Computed values

We ran r²SCAN+rVV10 on La3YS6 [R-3, no. 148] and found that its cell volume V (hexagonal axes, Z = 6) is 1726 Å³.
We ran rVV10 on ScAl4N5 [I-4m2, no. 119] and found that its cell volume V is 230.8 Å³, its number of formula units Z is 2 and its volume per atom is 11.54 Å³.
We ran r²SCAN+D3 on SiH4 [I-42m, no. 121] and found that its cell volume V (Z = 2) is 126.6 Å³ and its volume per atom is 12.66 Å³.
When HfTi2Si2 [P4/mbm] is calculated with PBEsol, the cell volume V is 156.8 Å³ and the number of atoms in the cell is 10.